crystal	symmetry	system	functional	remark	result
Ag<sub>2</sub>CrO<sub>2</sub>(PO<sub>4</sub>)	C2/m	-	DFT (r2SCAN)	-	energy above hull 53 meV/atom; cohesive energy 4.53 eV/atom; density 5.37 g/cm³
TaNbPd6	Pmm2	-	DFT (r2SCAN)	-	absorption of a small sphere in water (400 to 700 nm) 8.4 μm²/μm³; absorption of a small sphere in water (700 to 1350 nm) 3.5 μm²/μm³
SrGaF<sub>6</sub>	R-3m	-	DFT (r2SCAN)	-	states at the Fermi level per eV per atom of its element (Sr 4d) 0.008; states at the Fermi level per eV per atom of its element (Ga 4s) 0.00; states at the Fermi level per eV per atom of its element (Ga 4p) 0.006; states at the Fermi level per eV per atom of its element (F 2p) 0.74
CaScMg<sub>2</sub>Au<sub>4</sub>	R-3m	-	DFT (r2SCAN)	-	field gradient's asymmetry (Mg) 0.00; quadrupole coupling size (Mg) 1.65 MHz; highest NQR line (Mg) 0.494 MHz
Ag2CdGeSe4	I-4	-	PET-MAD-S 1.6 (machine-learned potential)	-	lowest optical phonon at the zone centre (negative if imaginary) 19.47 cm⁻¹; mean lattice thermal conductivity at 300 K 0.474 W/(m K); lattice thermal conductivity across the c axis at 300 K 0.458 W/(m K); lattice thermal conductivity along the c axis at 300 K 0.504 W/(m K); mean lattice thermal conductivity at 300 K with a single isotope of each element 0.476 W/(m K)
Sc<sub>2</sub>RuAl<sub>3</sub>	P6<sub>3</sub>/mmc	Ge at infinite dilution	DFT (r2SCAN)	it replaces Al	heat of solution at saturation 0.59 eV; change of volume -2.1 Å³ per solute atom
cubic LuS(100) on a hexagonal MoP(0001) substrate	-	-	r2SCAN+rVV10	-	work of separation 3.16 J/m²; shortest distance across 2.61 Å; contact potential -3.39 eV
BeHg<sub>3</sub>S<sub>4</sub>	P-43m	-	SOGGA	-	mean electron effective mass 0.09 electron masses